* Au3 Ba6 In1 [P2₁/m]: r²SCAN density of states at the Fermi level 0.75 per eV per atom
* Al1 Au6 Zn2 [C2/m]: r²SCAN density of states at the Fermi level 0.19 per eV per atom
* Cm2TeI2 [R-3m]: r2SCAN+rVV10 density of states at the Fermi level 0.38 per eV per atom
* Mg3 Ni1 Rh2 Sn3 [P6̄2m]: r²SCAN density of states at the Fermi level 0.37 per eV per atom
* Ge2 Ni1 [Fm3̄m]: r²SCAN density of states at the Fermi level 0.34 per eV per atom
* C4 S8 Ta8 V1 [R3̄m]: r²SCAN density of states at the Fermi level 0.20 per eV per atom
* Cu1 Ga2 Pt1 Y1 [P4/nmm]: r²SCAN density of states at the Fermi level 0.56 per eV per atom
* Ga1 Ge3 La2 [Fmmm]: r²SCAN density of states at the Fermi level 0.45 per eV per atom
* Bi2FePd3O8 [P-1]: r2SCAN+U density of states at the Fermi level 0.22 per eV per atom
* Ag3 Ca2 La1 [Cmmm]: r²SCAN density of states at the Fermi level 0.67 per eV per atom
* Al4 Cu1 Sc1 [Cmcm]: r²SCAN density of states at the Fermi level 0.35 per eV per atom
* Os2 Zr1 [P6₃/mmc]: r²SCAN density of states at the Fermi level 0.80 per eV per atom
* Ca1 Pd3 [Pm3̄m]: r²SCAN density of states at the Fermi level 0.72 per eV per atom
* Bi3 Hf4 Te1 [Pmmn]: r2SCAN+rVV10 density of states at the Fermi level 0.41 per eV per atom
* Ba2 Mg5 Sn3 [Ibam]: r²SCAN density of states at the Fermi level 0.25 per eV per atom
* TaSeS [P3m1]: r2SCAN+rVV10 density of states at the Fermi level 0.52 per eV per atom